Computed values

Gd(NO$_{3}$)(OH)$_{2}$ [P2$_{1}$] by r²SCAN0 => unit cell volume 179.3 Å³, number of atoms in the cell 18
CsAgO [I4/mmm] by PBE+D3(BJ) => unit cell volume (24 atoms) 644.0 Å³
Ta$_{2}$NbAu$_{2}$ [I4/mmm] by r2SCAN => unit cell volume 175.9 Å³, number of atoms in the cell 10
Sc$_{2}$Se$_{3}$ [P2$_{1}$/m] by PBEsol => unit cell volume 236.9 Å³, number of atoms in the cell 10
TiOS [Cmmm] by MACE-MPA-0 (machine-learned potential) => unit cell volume (Z = 4) 176.2 Å³, volume per atom 14.69 Å³
VWPt₆ intermetallic [No. 187] by vdW-DF => unit cell volume 126.9 Å³, number of formula units Z 1, volume per atom 15.86 Å³
Sn8Bi [I4/mmm] by r2SCAN => unit cell volume 499.3 Å³, number of atoms in the cell 18, volume per atom 27.74 Å³
Zr$_{2}$HfO$_{6}$ [I4/mmm] by PET-OMat-S (machine-learned potential) => unit cell volume 199.2 Å³, number of atoms in the cell 18